Calculated properties

compound  space group  theory  energy of formation [eV per atom]
Cu2O7PV  Cm, no. 8  r2SCAN  -1.84
EuLiO2  P21/c, no. 14  r2SCAN  -2.68
Cu3Li3Nb2S8  I213, no. 199  r2SCAN  -1.01
B2CrRe3  Cmmm, no. 65  r2SCAN  -0.27
I2KTl  Amm2, no. 38  r2SCAN+rVV10  -1.19
O3PtSr2  Immm, no. 71  HSE06  -2.11
CsF6Rb2  C2/m, no. 12  PBE0  -1.88
YCoAl  Cmcm  PBE  -0.38
NaLaSn2O6  I-42m  r2SCAN  -2.37
Li2YSbS4  C2  HSE06  -1.38
BGaP2  P3m1, no. 156  PBE  -0.16
Be3SiZr2  P-6m2, no. 187  r2SCAN  -0.49
AgCl4Cu  P-1, no. 2  r2SCAN+rVV10  -0.69
ClITl  C2/c, no. 15  r2SCAN+rVV10  -0.74
BaMo2NdO6  P4/mmm, no. 123  PBE  -2.33
Al3CoCu  P3m1, no. 156  PET-OMat-S (machine-learned potential)  -0.39